[PBEsol] CaCrO2 (space group P4/mmm) (remark: not the ground state): conventional cell volume = 46.77 Å³, number of atoms in the cell = 4
[PET-MAD-S 1.6 (machine-learned potential)] Zn3Sn3Se5Te (space group C2/m): conventional cell volume (Z = 2) = 576.0 Å³, volume per atom = 24.00 Å³
[PBE] A15 Nb3Pb: conventional cell volume = 155.8 Å³, number of formula units Z = 2, volume per atom = 19.48 Å³
[PBE] B2 YMg: conventional cell volume (Z = 1) = 55.00 Å³
[PBEsol+D3] KNa2Au3Sb2 (space group R-3m): conventional cell volume (hexagonal axes, 24 atoms) = 594.8 Å³
[PBEsol] LuSF (space group R-3m): conventional cell volume (hexagonal axes) = 322.7 Å³, number of atoms in the cell = 18
[r²SCAN] Cu6Al19Se32 (space group P-42m): conventional cell volume (Z = 1) = 1333 Å³
[MS0] Rb2LiMoF6 (space group Fm-3m): conventional cell volume = 584.4 Å³, number of formula units Z = 4